| crystal | space group | theory | heat capacity at constant pressure at 300 K by r2SCAN [J/(mol K)] |
|---|---|---|---|
| RhCu8 | I4/mmm | r2SCAN, quasi-harmonic to first order, at constant pressure, with the electrons' part, if any | 219.6 |
| Nb₃SeS₃ | #176 | r2SCAN+rVV10, quasi-harmonic to first order, at constant pressure, with the electrons' part, if any | 158.9 |